Calculated properties

Formula	Space group	Functional	Remark	Excess enthalpy over a mechanical mixture of I4/mmm Cs<sub>2</sub>SeF<sub>2</sub>Cl<sub>4</sub> and I4/mmm Cs<sub>2</sub>SeF<sub>2</sub>Br<sub>4</sub> [meV/atom]
Cs<sub>2</sub>SeF<sub>2</sub>BrCl<sub>3</sub>	No. 42	PBEsol	doubtful: the cell and its end members may not have kept one structure	2.107